DFT results

| crystal | symmetry | theory | remark | magnetic moment [μB/formula unit] |
|---|---|---|---|---|
| Zr2P3S | P4mm, no. 99 | r2SCAN | - | 0.00 |
| MnFe8Ni3 | Pmmm | r2SCAN | another spin order may be lower | 28.31 |
| strontium hafnate | R-3, no. 148 | r2SCAN | - | 0.00 |
| lithium monoarsenide | P3221, no. 154 | r²SCAN+D4 | - | 0.00 |
| Al3Cu2Tb | P6/mmm, no. 191 | HISS | other calculations of this phase find no net moment | 6.21 |
| V2InCuO6 | P4/mmm, no. 123 | PBE | doubtful; another spin order may be lower | 0.86 |
| Ir3MnBa3O14 | Cm, no. 8 | r2SCAN | - | 0.00 |
| UBaNa2OS4 | P4/mmm, no. 123 | r2SCAN | - | 0.00 |
| Ru4CeSb12 | Im-3, no. 204 | r2SCAN | - | 0.00 |
| Be2MgTe3 | Cmc21, no. 36 | r2SCAN | - | 0.00 |
| ZnSiAs2 | P-42c | r2SCAN | - | 0.00 |
| NiSmGe3 | Cmmm, no. 65 | r2SCAN | 4f moments left out | 0.00 |
| CsSrRu2Rh2As4 | P-4m2 | r2SCAN | - | 0.00 |
| CoIrMnGe | F-43m, no. 216 | HSE06 | - | 5.17 |
| Bi3MnZr5 | P-62m, no. 189 | r2SCAN | - | 0.00 |
| Fe9Zn2Cd | Cmmm | rev-vdW-DF2 | doubtful; another spin order may be lower | 9.24 |
| Zn3Pt2Sr | P6/mmm, no. 191 | r2SCAN | - | 0.00 |
| Ba2FeReO6 | I4/mmm | PBE+U | - | 3.0 |
| gadolinium chloride | P63/m, no. 176 | r²SCAN+rVV10 | the magnetic order is undecided | 7.0 |
| TaMn2Pd9 | P4/mmm | r2SCAN | - | 0.00 |
| CuHgBeAlTe4 | Pc | r²SCAN+rVV10 | - | 0.00 |
| Al3Co4Ti2 | P-3m1, no. 164 | HSE06 | - | 5.00 |
| V3AuO8 | P21/m, no. 11 | r2SCAN | - | 0.00 |
| Ni6FeMn | Cmmm, no. 65 | LDA | another spin order may be lower | 9.18 |
| Rh6FeCuGa8 | I4/mmm | PBEsol | another spin order may be lower | 1.48 |
| IrCoAl2 | P4/mmm | r2SCAN | - | 0.40 |
| RbSbB2O6 | Cc | PBE | - | 0.00 |
| GdB2 | P6/mmm | r2SCAN | - | 7.40 |
| strontium nitride hydride | R-3m, no. 166 | r²SCAN+rVV10 | - | 0.00 |
| BaO3 | Aea2 | HSE06 | - | 0.00 |
| CALYO | Cmcm, no. 63 | r2SCAN | - | 0.00 |
| FeCo | Pm-3m, no. 221 | PBE | - | 4.43 |